Formula  Space group  System  Method  Remark  Result
Sr₂YPtO₆  Fm3̄m  -  r²SCAN  -  main component Vzz of the EFG tensor at Sr 0.00 ×10²¹ V/m²; main component Vzz of the EFG tensor at Y 0.00 ×10²¹ V/m²; main component Vzz of the EFG tensor at Pt 0.00 ×10²¹ V/m²; main component Vzz of the EFG tensor at O 8.65 ×10²¹ V/m²; O-site field-gradient asymmetry parameter 0.00; absolute value of the nuclear quadrupole coupling constant of oxygen 5.36 MHz
Mn₄CoRu  Cmmm  -  r²SCAN  -  computed energy band gap 0.00 eV
Hf3ZrO8  P1  Fe on Hf's site, site 1a at 0.53 0.5 0.94  HSE  -  (0/+) charge transition level above the VBM 0.53 eV; (0/+) charge transition level below the CBM 5.25 eV; (-/0) charge transition level above the VBM 0.68 eV; (-/0) charge transition level below the CBM 5.10 eV; (2-/-) charge transition level above the VBM 3.21 eV; (2-/-) charge transition level below the CBM 2.57 eV
Sr₇TiN₆  Pbcn  -  r²SCAN  -  cell volume per atom 19.1 Å³ per atom
triclinic HZO(110) [baddeleyite (110)]/zinc fluoride (101) heterointerface  -  -  r²SCAN+rVV10 with HSE06 band edges  -  VBO (HfZrO₄ relative to ZnF₂) 1.42 eV; CBO (HfZrO₄ relative to ZnF₂) 0.636 eV
Hf₄S₂Se₅Te  Pm  point defect V_Te (q = 0), pure-element reservoirs, 48-atom supercell  HSE06+D3(BJ)  doubtful: it includes the strain energy of another functional's geometry  formation energy 3.36 eV
Ni₃Zn₄  R3̄m  -  r²SCAN  -  unscreened plasma frequency 5.82 eV; Fermi velocity vF (rms) 5.50 ×10⁵ m/s; interconnect figure of merit ρλ 8.58 ×10⁻¹⁶ Ω m²; lowest Drude plasma frequency 5.49 eV; largest principal plasma frequency 5.98 eV; ρ0λ along the best axis 8.04 ×10⁻¹⁶ Ω m²
iron(110)/aluminum fluoride (101̄4) stack  -  -  r²SCAN+rVV10  -  minimum interfacial distance 2.15 Å; interface dipole potential step ΔV -1.85 eV
BeCd₃S₄  P4̄3m  point defect Se_S, 1 out of 16  GGA-PBEsol  -  computed largest gap near EF 1.566 eV; computed ε(lowest unoccupied) − ε(highest occupied) 1.566 eV
TiNi₂Pb  Fm3̄m  -  r²SCAN  -  lowest q = 0 optical phonon frequency ν_opt (minus sign if imaginary) 111.1 1/cm
stannite-type Cu₂ZnGeTe₄  -  -  r²SCAN-L  -  computed largest gap near EF 0.320 eV; computed ε(lowest unoccupied) − ε(highest occupied) 0.000 eV
RbNaPb₂As₂  P3m1  -  r²SCAN+rVV10  -  in-plane (ab) electron effective mass 0.23 mₑ; effective electron mass in the c direction 0.47 mₑ
Zr₂Ge  I4/mmm  -  r²SCAN  -  shear modulus 63.3 GPa; tensile modulus 162 GPa; lateral contraction ratio ν 0.28; ρ 7.06 g/cm3; bulk modulus 124 GPa; Ranganathan–Ostoja-Starzewski anisotropy index 1.4
NaPuCO₅  P6₃/mmc  biaxial ε∥ = +3.6%, (112̄0) plane  GGA-PBEsol  -  magnetization M 0.38 μB per atom
Sc₄Se₅S  C2/m  at a temperature of 300 K  r²SCAN  -  median group velocity of heat-carrying phonons along the direction of highest thermal conductivity 1.7 km/s; median phonon lifetime (heat-carrying modes, κ_max direction) 11 ps
Ti₄AlC₂S  P6̄m2  -  r²SCAN  -  cell volume per atom 13.2 Å³ per atom